Computed values

Au1 Cu4 Er1 in #216 / CHGNet 0.3.0 (machine-learned potential) / cell volume V 358.5 Å³ / number of atoms in the cell 24
Mo1 Se16 W7 in #187 / r2SCAN+rVV10 / unit cell volume 497.3 Å³ / number of formula units Z 1 / volume per atom 20.72 Å³